Computed values

Q: What does r2SCAN+rVV10 give for orthorhombic PtMoO$_5$ (Cmcm, No. 63)?
A: The unit cell volume (28 atoms) is 336.0 Å³.

Task: estimate the r²SCAN result for monoclinic Fe$_2$Pd$_8$Ir (C2/m, No. 12).
Answer: unit cell volume (22 atoms) 319.6 Å³

Q: What does PBE give for hexagonal Ti$_2$Ga (P6$_3$/mmc, No. 194)?
A: The unit cell volume is 97.07 Å³ and the number of formula units Z is 2.

Task: estimate the PBEsol result for tetragonal TiAgAl$_2$ (P4mm, No. 99).
Answer: unit cell volume 64.25 Å³ and number of atoms in the cell 4

Task: estimate the r²SCAN result for Ir5NiSe8 (F-43m).
Answer: unit cell volume (56 atoms) 1086 Å³

Q: What does r2SCAN+rVV10 give for rhombohedral CsLi$_2$BiBr$_6$ (R$\bar{3}$, No. 148)?
A: The unit cell volume (hexagonal axes) is 1082 Å³ and the number of atoms in the cell is 30.

Q: What does r2SCAN+rVV10 give for NdTe2 (P4/nmm)?
A: The unit cell volume is 183.8 Å³ and the number of formula units Z is 2.

Task: estimate the r²SCAN result for tetragonal plutonium oxyfluoride (P4/nmm, No. 129).
Answer: unit cell volume 90.42 Å³ and number of atoms in the cell 6

Task: estimate the BLYP result for SrZn3Si (I4mm).
Answer: unit cell volume 208.2 Å³ and number of formula units Z 2

Task: estimate the MACE-MPA-0 (machine-learned potential) result for cubic LiPt$_7$ (Fm$\bar{3}$m, No. 225).
Answer: unit cell volume 483.3 Å³ and number of atoms in the cell 32

Task: estimate the LDA result for Mg2PtSi (P63/mmc).
Answer: unit cell volume (Z = 2) 131.1 Å³

Q: What does r²SCAN give for Mg4AgAl (I422)?
A: The unit cell volume is 247.3 Å³ and the number of atoms in the cell is 12.

Q: What does r2SCAN+rVV10 give for tetragonal Rb$_2$Hg$_2$CrBr$_4$ (I4/mmm, No. 139)?
A: The unit cell volume is 556.6 Å³ and the number of formula units Z is 2.

Task: estimate the r2SCAN+rVV10 result for tetragonal Li$_2$ZnSiTe$_4$ (I$\bar{4}$, No. 82).
Answer: unit cell volume (Z = 2) 460.8 Å³

Task: estimate the vdW-DF2 result for tetragonal Ba$_3$In$_2$O$_6$ (I4/mmm, No. 139).
Answer: unit cell volume (Z = 2) 414.7 Å³

Task: estimate the Stillinger-Weber (force field) result for Hg5Se2Te3 (Cm).
Answer: unit cell volume 627.4 Å³, number of formula units Z 2 and volume per atom 31.37 Å³

Task: estimate the PBEsol result for Ta2WRh (Fm-3m).
Answer: unit cell volume (16 atoms) 257.0 Å³ and volume per atom 16.07 Å³

Task: estimate the PBEsol result for hexagonal Ir$_3$CdB$_4$ (P6$_3$/m, No. 176).
Answer: unit cell volume 173.1 Å³, number of atoms in the cell 16 and volume per atom 10.82 Å³

Q: What does LDA give for tetragonal InAu$_2$Sb (P4/mmm, No. 123)?
A: The unit cell volume is 87.95 Å³ and the number of atoms in the cell is 4.

Q: What does PBE give for V12AlGe3 (Pmmm)?
A: The unit cell volume (16 atoms) is 217.8 Å³.

Task: estimate the r2SCAN+rVV10 result for monoclinic potassium tetrachloropalladate (C2/m, No. 12).
Answer: unit cell volume (14 atoms) 384.2 Å³

Task: estimate the PET-OMat-S (machine-learned potential) result for orthorhombic BaZn$_2$AlGe (Fmm2, No. 42).
Answer: unit cell volume (Z = 4) 453.9 Å³ and volume per atom 22.69 Å³

Task: estimate the PBEsol result for hexagonal ordered NaSe$_{0.5}$S$_{0.5}$ (P6$_3$mc, No. 186).
Answer: unit cell volume 185.6 Å³ and number of atoms in the cell 8

Task: estimate the MACE-MPA-0 (machine-learned potential) result for Li4GeO4 (Cmcm).
Answer: unit cell volume (Z = 4) 364.2 Å³